Computed values

At the r2SCAN+rVV10 level, Ba2CdZn (Fm-3m) shows a density ρ of 5.35 g/cc, a cohesive energy E$_c$ of 2.10 eV per atom and a density of states at the Fermi level of 0.69 per eV per atom.
At the r2SCAN+rVV10 level, ordered TaO$_2$I$_{0.5}$Cl$_{0.5}$ (C2/m) shows a density ρ of 6.82 g/cc, a decomposition energy (negative if stable) of 4 meV/atom and a cohesive energy E$_c$ of 6.38 eV per atom.
According to DFT-r2SCAN, YNb$_4$Fe$_8$ (P6/mmm) has a density ρ of 7.85 g/cc, a decomposition energy (negative if stable) of 16 meV/atom, a cohesive energy E$_c$ of 5.18 eV per atom and a density of states at the Fermi level of 0.67 per eV per atom.
According to DFT-r2SCAN, BaBe$_2$As$_2$ (P-3m1) has a density ρ of 4.90 g/cc and a cohesive energy E$_c$ of 3.74 eV per atom.
According to DFT-PBE, Li$_3$Ni$_2$Si$_3$ (Pn-3m) has a density ρ of 4.01 g/cc, a decomposition energy (negative if stable) of 27 meV/atom, a cohesive energy E$_c$ of 3.86 eV per atom and a density of states at the Fermi level of 0.32 per eV per atom.
At the r2SCAN+U level, KCaCrF$_6$ (R3) shows a density ρ of 2.87 g/cc and a decomposition energy (negative if stable) of 22 meV/atom.
According to r2SCAN+U+rVV10, RaMnO(BO$_3$) (P-6) has a density ρ of 6.27 g/cc and a decomposition energy (negative if stable) of 64 meV/atom.
At the r2SCAN+U level, LaIn(BO$_3$)$_2$ (R-3) shows a density ρ of 5.08 g/cc and a decomposition energy (negative if stable) of 26 meV/atom.
According to DFT-PBEsol, NiCu$_4$Al$_2$ (R-3m) has a density ρ of 7.35 g/cc and a density of states at the Fermi level of 0.34 per eV per atom.
At the DFT-r2SCAN level, Lu4YB2N2 (P-3m1) shows a density ρ of 9.47 g/cc, a decomposition energy (negative if stable) of 88 meV/atom, a cohesive energy E$_c$ of 5.91 eV per atom and a density of states at the Fermi level of 0.43 per eV per atom.
At the r2SCAN+rVV10 level, RbLiO (P4/nmm) shows a density ρ of 4.03 g/cc, a decomposition energy (negative if stable) of 20 meV/atom and a cohesive energy E$_c$ of 3.32 eV per atom.
At the DFT-r2SCAN level, Cs5Rb2Ni2F11 (I4mm) shows a density ρ of 4.79 g/cc, a decomposition energy (negative if stable) of 12 meV/atom and a cohesive energy E$_c$ of 3.93 eV per atom.